{"compound": "strontium palladium copper germanide (Sr2Pd6CuGe)", "space_group": "C2/m, no. 12", "method": "r²SCAN", "formation energy from the elements [eV atom⁻¹]": -0.49}
{"compound": "calcium tin germanide (Ca6Sn2Ge)", "space_group": "P-62m, no. 189", "system": "absolute temperature 300 K", "method": "r²SCAN", "50% thermal conductivity accumulation frequency at 100 nm grain size [cm-1]": 53, "90% thermal conductivity accumulation frequency at 100 nm grain size [cm-1]": 134}
{"compound": "silver palladium selenide (Ag5PdSe5)", "space_group": "C2/m, no. 12", "method": "r²SCAN", "spectral reflectance R(λ) at 450 nm [%]": 38, "spectral reflectance R(λ) at 550 nm [%]": 42, "spectral reflectance R(λ) at 633 nm [%]": 44, "spectral reflectance R(λ) at 650 nm [%]": 46}
{"compound": "stannite-type CdCu2SiTe4", "system": "holes in the valence band", "method": "HSE06 + SOC", "maximum S²σ/τ at room temperature [×10¹⁰ W/(m K² s)]": 5.1, "maximum S²σ/τ at 600 K [×10¹⁰ W/(m K² s)]": 17, "maximum S²σ/τ at 900 K [×10¹⁰ W/(m K² s)]": 36}
{"compound": "CoTeI", "space_group": "Pmmn, no. 59", "system": "under uniaxial strain of +2.4% in the [100] direction", "method": "DFT-LDA", "softest optical mode frequency at q = 0 (negative if unstable) [cm-1]": 56.03}
{"compound": "Tb contact to BP(001)", "method": "r²SCAN", "interfacial energy σ [J m⁻²]": -2.32}
{"compound": "barium iron bismuth oxide (Ba2FeBiO6)", "space_group": "Fm-3m, no. 225", "method": "HSE", "remark": "not the ground state", "theoretical band gap [eV]": 0.00}
{"compound": "F-43m ZnS(110) on F-43m BAs(110)", "method": "r2SCAN+rVV10", "work of separation [J m⁻²]": 0.77, "shortest distance across the interface [angstrom]": 1.94, "interfacial dipole shift [eV]": -0.32}
{"compound": "C16H14N8S2", "space_group": "P21/c", "method": "r2SCAN+rVV10", "nearest-neighbour bond length d(C–H) [angstrom]": 1.08, "nearest-neighbour spacing d(N–N) [angstrom]": 1.29, "nearest-neighbour bond length d(C–N) [angstrom]": 1.33, "nearest-neighbour spacing d(C–C) [angstrom]": 1.38, "nearest-neighbour bond length d(C–S) [angstrom]": 1.73}
{"compound": "disodium sulfite", "space_group": "P-3, no. 147", "method": "r²SCAN", "mean Na on-site force constant [N/m]": 50, "mean S on-site force constant [N/m]": 752, "mean O on-site force constant [N/m]": 277}
{"compound": "Mg6Pt2Ag", "space_group": "P-3m1", "method": "r²SCAN", "a [angstrom]": 4.607, "lattice parameter c [angstrom]": 8.618, "crystal density [g/cm^3]": 6.751, "mean NN distance [angstrom]": 2.702, "shortest interatomic contact [angstrom]": 2.630}
{"compound": "amorphous SnHfOx (Sn:Hf = 80:20)", "method": "r2SCAN+rVV10", "remark": "a learned potential made the glass; this method failed its lab check; its conductivities tend to be low", "κAF at 600 K [W/(m·K)]": 0.936}
{"compound": "ZnCoPd6", "space_group": "P-6m2", "system": "1 + 1 superlattice", "method": "HSE", "DOS near EF (about ±0.4 eV) [states/eV per atom]": 0.566, "spin polarization P close to the Fermi level [%]": -49.51, "maximum local spin moment [Bohr magnetons]": 2.460}
{"compound": "yttrium scandium zinc oxide (YSc2ZnO)", "space_group": "P4/mmm, no. 123", "method": "r²SCAN", "bare conduction-electron plasma energy Ep [eV]": 3.00, "lowest plasmon energy [eV]": 9.16, "solar absorptance of an opaque sample [%]": 49, "luminous transmittance T_lum for a 10 nm thin film [%]": 24, "width of the hyperbolic region [eV]": 0.00, "mean imaginary part of the interband dielectric function from 800 to 2500 nm": 17}
{"compound": "Cu2Sr2TeSF2", "space_group": "P4mm, no. 99", "method": "r²SCAN", "maximum e33 over all directions [C/m²]": 0.12, "largest longitudinal piezoelectric charge coefficient [pC/N]": 1.5, "largest shear piezoelectric modulus d [pC/N]": 2.1, "hydrostatic charge coefficient dh (absolute value) [pC/N]": 1.3, "maximum longitudinal piezoelectric voltage coefficient [mV m/N]": 14.8, "maximum piezoelectric coupling k² for the thickness mode [%]": 0.2}
{"compound": "C54-TiSi2(111) contact on Si(001) with Pt_Ti at the interface", "system": "sheet concentration of 1.12×10¹⁴ atoms/cm²", "method": "r²SCAN", "remark": "another sort of site lies lower; an idealized interface; this method failed its lab check", "barrier height for electrons (ΦB,n) [eV]": 0.49, "Schottky barrier height for holes [eV]": 0.29}
{"compound": "Sn3GeTe4", "space_group": "P4/mmm, no. 123", "method": "r2SCAN+rVV10", "DOS at the Fermi level (SOC included) [per eV per atom]": 0.00}
{"compound": "Ca2ZrWO6", "space_group": "P21/c", "method": "r2SCAN+U", "phonon free energy at 50 K [meV/atom]": 61, "phonon free energy at 100 K [meV/atom]": 59, "phonon free energy at 200 K [meV/atom]": 50, "phonon free energy at 298 K [meV/atom]": 33, "phonon free energy at 600 K [meV/atom]": -58, "phonon free energy at 1000 K [meV/atom]": -233}
{"compound": "niobium telluride (NbTe3)", "space_group": "Cmcm, no. 63", "method": "DFT-LDA", "volume per atom [Å³ per atom]": 25.1}
{"compound": "titanium gallium oxide (Ti3GaO)", "space_group": "Cmcm, no. 63", "method": "r²SCAN", "crystal density [g/cm^3]": 5.67, "E_hull (compound itself excluded from the hull) [meV/atom]": -21, "cohesive energy [eV atom⁻¹]": 5.40, "density of states at the Fermi energy [per eV per atom]": 0.65}
{"compound": "barium copper selenide (BaCuSe2)", "space_group": "P4/nmm, no. 129", "method": "r2SCAN+rVV10", "nearest-neighbour bond length d(Cu–Se) [angstrom]": 2.39, "nearest-neighbour bond length d(Ba–Se) [angstrom]": 3.24}
{"compound": "Ta2GeSi3", "space_group": "Amm2, no. 38", "method": "HSE", "remark": "doubtful: it includes the strain energy of another functional's geometry", "formation energy from the elements [eV atom⁻¹]": -0.38}
{"compound": "BaTa6O16", "space_group": "Amm2", "system": "electrons", "method": "r2SCAN + SOC", "thermopower S with 1e+18 carriers/cm³ at 600 K [uV/K]": -646, "thermopower S with 1e+19 carriers/cm³ at 600 K [uV/K]": -448, "thermopower S with 1e+20 carriers/cm³ at 600 K [uV/K]": -254, "thermopower S with 1e+21 carriers/cm³ at 600 K [uV/K]": -86}
{"compound": "radium cerium silver selenide (RaCeAgSe3)", "space_group": "Cmcm, no. 63", "method": "r2SCAN+rVV10", "mean energy of the filled selenium 4p states measured from the valence band edge [eV]": -2.89}
{"compound": "Al2Te3", "space_group": "I41md", "measured": "Al2Te3 (phase not stated): formation enthalpy = -0.676 eV/atom (298 K, combustion microbomb calorimetry)", "method": "GGA-PBEsol", "formation energy from the elements [eV atom⁻¹]": -0.36}
{"compound": "OF2", "space_group": "Aea2", "method": "the Bethe-Salpeter equation for an X-ray absorption spectrum (on r2SCAN's bands)", "σ_abs at the first O K-edge XAS peak (BSE) [Mb]": 10.45}
{"compound": "PdPt4S8", "space_group": "R-3m", "system": "at 300 K", "method": "r²SCAN", "remark": "metallic, and in good metals electrons carry most of the heat; the lattice part leaves out scattering by electrons, so may be too high", "κL ∥ a (within one 100 nm grain) [W/(m·K)]": 2.8, "κL ∥ b (within one 100 nm grain) [W/(m·K)]": 2.8, "lattice thermal conductivity along the c axis within a single 100 nm grain [W/(m·K)]": 0.57}
{"compound": "Y2K5Si4O13F", "space_group": "P2_1/m, no. 11", "system": "antisite oxygen on the fluorine sublattice", "method": "r2SCAN with HSE06 band edges", "remark": "further charges may be stable", "(0/-) charge transition level above the VBM [eV]": 1.65, "(0/-) charge transition level below the CBM [eV]": 4.52}
{"compound": "yttrium ultraphosphate", "space_group": "C2/c, no. 15", "method": "r²SCAN", "u_rms(Y) along a at 298 K [angstrom]": 0.074, "r.m.s. amplitude of vibration of yttrium parallel to the b axis at 298 K [angstrom]": 0.073, "rms thermal displacement of Y atoms parallel to c at 298 K [angstrom]": 0.072, "u_rms(P) along a at 298 K [angstrom]": 0.075, "r.m.s. amplitude of vibration of phosphorus parallel to the b axis at 298 K [angstrom]": 0.080, "rms thermal displacement of P atoms parallel to c at 298 K [angstrom]": 0.078}
{"compound": "beta-Cu4BaS3", "system": "barium vacancy, Δμ at the growth limit of lowest defect ΔHf", "method": "r2SCAN with HSE06 band edges", "remark": "The perfect crystal gains by a distortion that a defect or a carrier set off in another calculation, so it is probably unstable at 0 K, and these numbers are for the undistorted form", "defect formation energy with EF halfway between the VBM and CBM [eV]": 0.37}
{"compound": "WMo2Te4Se2", "space_group": "P3m1", "method": "r2SCAN+rVV10", "zz component of the W electric-field-gradient tensor in its principal axis system [×10²¹ V/m²]": -16.3, "EFG asymmetry (W)": 0.00}
{"compound": "A15 AuTa3(110) surface", "method": "r²SCAN", "E_vac − EF [eV]": 4.44}